{"formula": "HfZrVTe6", "sg": "#8", "case": "magnetic ordering: ferromagnetic", "xc": "r2SCAN+D3(BJ)", "magnetic moment per atom [μ_B/atom]": 0.2}
{"formula": "glassy Ni50W33B17 (at.%)", "xc": "DFT-r2SCAN", "remark": "a learned potential made the glass", "harmonic lattice specific heat CV at 500 K [J/g·K]": 0.258, "harmonic lattice specific heat CV at 600 K [J/g·K]": 0.262}
{"formula": "Hf8GeSi7", "sg": "P-1", "xc": "DFT-r2SCAN", "fraction of the positive contribution to thermal expansion canceled by modes with negative Grüneisen parameters at 300 K (r2SCAN) [%]": 0.00, "mean linear thermal expansion coefficient at 300 K within the full quasi-harmonic approximation (r2SCAN) [ppm/K]": 8.0}
{"formula": "Sc6Ru7Ga16", "sg": "#225", "xc": "DFT-r2SCAN", "ε2 at 0.5 eV excluding the intraband (Drude) term": 61, "ε2 at 0.75 eV excluding the intraband (Drude) term": 59, "ε2 at 1 eV excluding the intraband (Drude) term": 47, "ε2 at 1.25 eV excluding the intraband (Drude) term": 31, "ε2 at 1.5 eV excluding the intraband (Drude) term": 23, "ε2 at 2 eV excluding the intraband (Drude) term": 18}
{"formula": "NaScGeO4", "sg": "I-4", "xc": "DFT-PBEsol", "minimum optical phonon frequency ω_min at the Γ point (imaginary modes negative) [cm⁻¹]": 144.2, "mean high-frequency relative permittivity": 2.899, "directionally averaged long-wavelength refractive index": 1.703, "extraordinary minus ordinary refractive index": 0.085}
{"formula": "Cu2InBSe4", "sg": "#82", "xc": "HSE06 + spin-orbit coupling", "intrinsic S at 900 K [μV K⁻¹]": -640}
{"formula": "Y6Bi3SbSe2", "sg": "#12", "xc": "r2SCAN+rVV10", "product of resistivity and electron mean free path along the least favourable axis [×10⁻¹⁶ Ω m²]": 30.0}
{"formula": "InAl3Sb4", "sg": "#215", "case": "antimony self-interstitial (Sb_i), at the chemical potential limit most favorable to the defect", "xc": "r2SCAN+rVV10 with HSE06 band edges", "defect formation enthalpy with the Fermi energy at midgap [eV]": 3.13}
{"formula": "Rb2KAlCl6", "sg": "Fm-3m", "xc": "r2SCAN+rVV10", "mean Bader atomic volume of rubidium [Å^3]": 30.7, "mean Bader atomic volume of potassium [Å^3]": 18.2, "mean Bader atomic volume of aluminum [Å^3]": 4.1, "mean Bader atomic volume of chlorine [Å^3]": 33.2}
{"formula": "CsMoO3(IO3)", "sg": "#33", "xc": "DFT-r2SCAN", "effective electron mass in the c direction [m_e]": 0.97, "electron effective mass along the b axis [m_e]": 17, "a-axis electron effective mass [m_e]": 29}
{"formula": "Nb3VN4", "sg": "#187", "xc": "DFT-r2SCAN", "E_f [eV per atom]": -1.3}
{"formula": "rhombohedral LaNiO3", "xc": "HSEsol", "magnetic moment per atom [μ_B/atom]": 0.2}
{"formula": "Ni8Al2Sb", "sg": "#12", "xc": "DFT-r2SCAN", "magnitude of e²qQ/h at the Sb site [MHz]": 83.1, "maximum antimony nuclear quadrupole resonance (NQR) frequency [MHz]": 24.5}
{"formula": "TaRu3Ga2", "sg": "#123", "xc": "DFT-r2SCAN", "E_f [eV per atom]": -0.5}
{"formula": "RuSb", "sg": "#62", "case": "121Sb Mössbauer parameters", "xc": "DFT-r2SCAN", "Sb Mössbauer isomer shift with respect to InSb [mm/s]": 1.80, "Sb quadrupole interaction eQV_zz [mm/s]": 5.20, "electric field gradient (EFG) Vzz at antimony nuclei [×10²¹ V/m²]": -11.9, "η of the EFG at Sb": 0.81}
{"formula": "YIr2 on O-terminated diamond(001)", "xc": "r2SCAN with HSE06 band edges", "remark": "this method failed its lab check", "n-SBH [eV]": 3.95, "p-SBH [eV]": 1.35}